First-principles data

W₂AlB (No. 194) was studied in r2SCAN meta-GGA, where its calculated band gap with SOC equals 0.00 eV.

Within r2SCAN meta-GGA, ScZrIr (Pnma) is found to have a DOS at EF with SOC of 0.91 per eV per atom and a cohesive energy including spin-orbit coupling of 6.17 eV/atom.

Within DFT-LDA, chalcopyrite ZGP (No. 122) ((110) in-plane biaxial strain of -1%) is found to have a calculated minimum direct band gap of 1.122 eV. Experiment gives unstrained ZnGeP2 (chalcopyrite, I-42d) a smallest direct gap of 2.34 eV (298 K, at Gamma).

CuMnTe₂ (No. 115) was studied in MACE-MPA-0 (machine-learned potential), where its B0 equals 46 GPa.